First-principles data

## amorphous 63HfO₂·26.7La₂O₃·10.3Ta₂O₅
r²SCAN+rVV10 results
remark: a learned potential made the glass
Cahill-Pohl minimum thermal conductivity at 300 K: 0.79 W/(m K)
Cahill-Pohl minimum thermal conductivity at high temperature: 0.85 W/(m K)
longitudinal speed of sound: 4.47 km/s
transverse speed of sound: 2.25 km/s

## orthorhombic Au₂MnGe [Pmma]
r2SCAN results
largest spin moment within a sphere: 4.11 μB

## tetragonal ordered Mg₇In₀.₅Ga₀.₅ [P4/mmm]
r2SCAN results
formation energy: 0.0 eV per atom

## rhombohedral Li₃YSe₃ [R3̄]
r2SCAN results
bulk over shear modulus: 1.53
longitudinal sound speed: 4.54 km/s
transverse sound speed: 2.68 km/s
mean sound speed: 2.97 km/s
Debye temperature: 315 K
minimum lattice thermal conductivity: 0.70 W/(m K)

## NbAu [Cmme]
r2SCAN results
field gradient Vzz (Nb): 2.96 ×10²¹ V/m²
quadrupole coupling size (Nb): 22.9 MHz
highest NQR line (Nb): 3.82 MHz

## tetragonal MoRh₅In₄ [P4/mmm]
r2SCAN results
field gradient Vzz (Mo): 4.44 ×10²¹ V/m²
field gradient's asymmetry (Mo): 0.00
quadrupole coupling size (Mo): 2.36 MHz
highest NQR line (Mo): 0.709 MHz

## perovskite LaZrO₂N
r²SCAN shifted to the HSE06 gap results
refractive index at 589 nm (along a): 2.40
refractive index at 589 nm (along b): 2.64
refractive index at 589 nm (along c): 2.47

## beta-ZrNBr, vanadium-for-Zr substitution
HSE06 results
transition level above valence band (+1/0): 1.23 eV
transition level below conduction band (+1/0): 1.13 eV
transition level above valence band (0/-1): 1.36 eV
transition level below conduction band (0/-1): 1.00 eV

## tetragonal CuAuSn [I4/mmm]
LDA results
volume: 17 Å³ per atom

## kuramite Cu₃SnS₄
r2SCAN results
bulk modulus: 81 GPa

## orthorhombic V₂CrGe₆ [C222]
r²SCAN + spin-orbit coupling results
orbital moments (spins along b, V): -0.006 μB
orbital moments (spins along c, V): -0.010 μB

## orthorhombic Al₂S₂Se [Imm2]
PBEsol results
lowest optical phonon at the zone centre (negative if imaginary): 51.10 cm⁻¹

## Ti2NbC [R-3m]
r2SCAN results
states at the Fermi level per eV per atom of its element (Ti 3d): 1.14
states at the Fermi level per eV per atom of its element (Nb 4d): 1.21
states at the Fermi level per eV per atom of its element (C 2p): 0.10

## monoclinic AlGaTeSSe [Pc], [100], [010] shear strain component = +3.38%
r2SCAN results
electron effective mass: 0.87 electron masses

## rhombohedral Bi₆SnO₁₂ [R3̄]
r2SCAN results
states at the Fermi level: 0.44 per eV per atom

## tetragonal Ta₄WIr₅ [P4/mmm]
r2SCAN results
remark: metallic, and in good metals electrons carry most of the heat
bulk over shear modulus: 2.35
longitudinal sound speed: 4.93 km/s
transverse sound speed: 2.57 km/s
mean sound speed: 2.87 km/s
Debye temperature: 342 K
minimum lattice thermal conductivity: 0.90 W/(m K)